r2SCAN run on FeTi4S8 (space group C2/m), (20-1)-oriented surface, terminated by half a plane of Fe, with 4 S beneath finished: outward displacement of the outermost Fe atoms relative to the slab centre = -0.59 angstrom
r2SCAN+rVV10 run on TlDyTe2 (space group R-3m), (0001)-oriented surface, terminated by half a plane of Tl, with Te beneath finished: outward displacement of the outermost Tl atoms relative to the slab centre = -0.38 angstrom
r2SCAN run on FeCo3Al2 (space group P4/mmm), (100) surface, ending in half a plane of FeAl2 over 3 Co finished: outward displacement of the outermost Fe atoms relative to the slab centre = -0.04 angstrom, outward displacement of the outermost Al atoms relative to the slab centre = -0.09 angstrom
r2SCAN run on δ-TaN (space group Fm-3m), (331) surface, ending in half a plane of Ta over N finished: outward displacement of the outermost Ta atoms relative to the slab centre = -0.33 angstrom
r2SCAN+U run on Mn3SiO4F2 (space group Pnma), (210)-oriented surface, Mn-terminated, with F (out of OF), O (out of OF) and MnSiO2 beneath finished: outward displacement of the outermost Mn atoms relative to the slab centre = -0.35 angstrom
r2SCAN+U+rVV10 run on CsFeCl4 (cesium tetrachloroferrate(III)) (space group Pnma), (100)-oriented surface, Cl-terminated, with Cs beneath finished: outward displacement of the outermost Cl atoms relative to the slab centre = 0.02 angstrom
r2SCAN+rVV10 run on Y6FeSb2 (space group P-62m), (10-10)-oriented surface, Y-terminated, with Sb and Y beneath finished: outward displacement of the outermost Y atoms relative to the slab centre = -0.18 angstrom
r2SCAN run on Ba3Lu2O7 (space group I4/mmm), (001) surface, ending in O over Ba finished: outward displacement of the outermost O atoms relative to the slab centre = 0.10 angstrom
r2SCAN run on NdNi2In (space group Pmma), (100)-oriented surface, terminated by half a plane of Ni, with NdNiIn beneath finished: outward displacement of the outermost Ni atoms relative to the slab centre = -0.42 angstrom
r2SCAN run on Mg4NiPt3 (space group I4/mmm), (001)-oriented surface, terminated by half a plane of NiPt, with 2 Mg beneath finished: outward displacement of the outermost Ni atoms relative to the slab centre = -0.30 angstrom, outward displacement of the outermost Pt atoms relative to the slab centre = -0.12 angstrom
r2SCAN run on K2Na2IrO4 (space group P21/c), (001)-oriented surface, terminated by half a plane of K, with O, Na2O, KIrO, O, O, KIrO, Na2O, O and 2 K beneath finished: outward displacement of the outermost K atoms relative to the slab centre = -0.06 angstrom
r2SCAN run on BaMoO3(SeO3) (space group P21/c), (11-1)-oriented surface, O-terminated, with BaOSe and O beneath finished: outward displacement of the outermost O atoms relative to the slab centre = -0.18 angstrom
r2SCAN+U run on Sr4CoO6 (space group R-3c), (11-20)-oriented surface, terminated by 2 Sr, with 2 O beneath finished: outward displacement of the outermost Sr atoms relative to the slab centre = -0.23 angstrom
r2SCAN run on Na2TmWO4(PO4) (space group Ibca), (001)-oriented surface, terminated by 2 O, with W beneath finished: outward displacement of the outermost O atoms relative to the slab centre = -0.07 angstrom
r2SCAN+rVV10 run on alpha-CsCl (space group Pm-3m), (321) surface, ending in half a plane of CsCl over CsCl finished: outward displacement of the outermost Cs atoms relative to the slab centre = 0.00 angstrom, outward displacement of the outermost Cl atoms relative to the slab centre = -0.01 angstrom
r2SCAN run on Zr2Si (space group I4/mcm), (100) surface, ending in half a plane of Si over Zr finished: outward displacement of the outermost Si atoms relative to the slab centre = -0.17 angstrom